Simulation summary

Compound; Space group; Functional; Remark; Magnetic moment [μB per formula unit]
MgVO3; Cmcm; PBEsol+SOC; other calculations of this phase find no net moment; 1.0
VGaFe₃O₈; No. 8; r2SCAN+U; -; 6.00
Sn₃Li₄Se₈; No. 12; r²SCAN; -; 0.00
NbVO₄; No. 115; MS2; another spin order may be lower; 1.99
TlLaO3; P21/m; HSE; -; 0.00
Hf₂ScHgN₂; No. 194; r²SCAN; -; 0.00
β-thulium disilicate; -; HSE; 4f moments left out; 0.00
Ni₂Sr₃Ba; No. 12; r2SCAN+rVV10; -; 0.10
MoMn3S4; P-43m; SOGGA; "doubtful; another spin order may be lower"; 9.00
TaNSe; No. 59; B3LYP; -; 0.00
TiAg2Al5; P4/nmm; r²SCAN; -; 0.00
half-Heusler MnCoTe; -; r²SCAN; -; 4.00
Cr₄CaCoO₈; No. 216; LDA+U; not the ground state; 15.00
half-Heusler BiAuCa; -; r2SCAN+rVV10; -; 0.00
dichromium nitride; No. 162; HSEsol; -; 0.11
Pd₅PtFe₆; No. 123; r²SCAN; another spin order may be lower; 20.89
Co₁₅Fe₂Sc₂; No. 166; r²SCAN; -; 30.16
Er₄KGe₄; No. 62; r²SCAN; 4f moments left out; 0.00
Sc₃CNCl₂; No. 10; r2SCAN+rVV10; -; 0.00
CuNi₃Fe₂; No. 65; r²SCAN; -; 8.06
Ga₂Si₂O₇; No. 2; r²SCAN; -; 0.00
AuNiHf; No. 107; r²SCAN; -; 0.00
GdSeO₄Cl; No. 12; r²SCAN; -; 7.0
Fe4Co9Al3; Pm-3m; OFR2; -; 23.48